Calculated properties

Crystal & Symmetry & Functional & Formation enthalpy [eV per atom] \\
\hline
FeCo3Ni3B3 & #186 & GGA-PBEsol & -0.27 \\
Rb2YScSe4 & P2/m & AM05 & -1.77 \\
LiCaLuMgS4 & #10 & GGA-PBEsol & -1.85 \\
La4NiTi2N7 & #131 & GGA-PBEsol & -1.42 \\